Calculated properties

- CaAgInF6 (P42nm): DFT-r2SCAN largest longitudinal e 0.02 C/m², largest longitudinal d 0.8 pC/N, largest shear d 1.2 pC/N, size of hydrostatic d 0.4 pC/N, largest longitudinal g 15.6 mV m/N, largest thickness coupling k2 0.0 %
- HgGa$_4$As$_4$Se (R3m): r2SCAN+rVV10 and r2SCAN largest longitudinal e 0.24 C/m², largest longitudinal d 2.5 pC/N, largest shear d 5.4 pC/N, size of hydrostatic d 0.9 pC/N, largest longitudinal g 18.3 mV m/N, largest thickness coupling k2 0.3 %
- Nb$_2$P$_4$O$_{15}$ (P2$_1$): DFT-r2SCAN largest longitudinal e 0.08 C/m², largest longitudinal d 1.6 pC/N, largest shear d 1.5 pC/N, size of hydrostatic d 1.3 pC/N, largest longitudinal g 27.2 mV m/N, largest thickness coupling k2 0.2 %
- In$_2$S$_3$ (I4$_1$md): r2SCAN+rVV10 and r2SCAN largest longitudinal e 0.19 C/m², largest longitudinal d 5.8 pC/N, largest shear d 13.0 pC/N, size of hydrostatic d 3.1 pC/N, largest longitudinal g 95.4 mV m/N, largest thickness coupling k2 1.5 %
- Ba$_4$Ga$_4$SnSe$_{12}$ (P-42$_1$c): r2SCAN+rVV10 and r2SCAN largest longitudinal e 0.04 C/m², largest longitudinal d 0.7 pC/N, largest shear d 7.8 pC/N, size of hydrostatic d 0.0 pC/N, largest longitudinal g 6.8 mV m/N, largest thickness coupling k2 0.0 %
- K$_2$Zn$_2$Si$_8$O$_{19}$ (C2): DFT-r2SCAN largest longitudinal e 0.29 C/m², largest longitudinal d 3.6 pC/N, largest shear d 4.9 pC/N, size of hydrostatic d 3.8 pC/N, largest longitudinal g 65.4 mV m/N, largest thickness coupling k2 1.9 %
- CaTi$_2$O$_2$(PO$_4$)$_2$ (Fdd2): DFT-r2SCAN largest longitudinal e 1.15 C/m², largest longitudinal d 5.8 pC/N, largest shear d 8.6 pC/N, size of hydrostatic d 4.5 pC/N, largest longitudinal g 31.9 mV m/N, largest thickness coupling k2 3.0 %
- Al$_2$CTe (I-42d): DFT-r2SCAN largest longitudinal e 0.21 C/m², largest longitudinal d 1.5 pC/N, largest shear d 4.4 pC/N, size of hydrostatic d 0.0 pC/N, largest longitudinal g 12.9 mV m/N, largest thickness coupling k2 0.2 %